First-principles data

1. Co10In3Ga2Si (#6): DFT-PBE unit cell volume 207.0 Å³, number of formula units Z 1, volume per atom 12.94 Å³
2. α-germanium monosulfide: rev-vdW-DF2 unit-cell volume 166.5 Å³, number of formula units Z 4
3. Cs2CdSe2 (#72): LC-ωPBE+SOC unit cell volume (Z = 4) 762.1 Å³
4. Ba4PbZr5O15 (#123): MACE-MPA-0 (machine-learned potential) unit cell volume (25 atoms) 383.0 Å³
5. MgZn3Sn4As8 (#1): PET-OMat-S (machine-learned potential) unit cell volume 430.9 Å³, number of formula units Z 1
6. Ge2Se3 (#166): r²SCAN+rVV10 conventional cell volume (hexagonal axes) 331.9 Å³, number of formula units Z 3
7. Pb2HfSe4 (I4/mmm): DFT (r2SCAN) unit-cell volume (14 atoms) 406.0 Å³
8. BeGaBS4 (#82): DFT (r2SCAN) cell volume V 237.3 Å³, number of formula units Z 2, volume per atom 16.95 Å³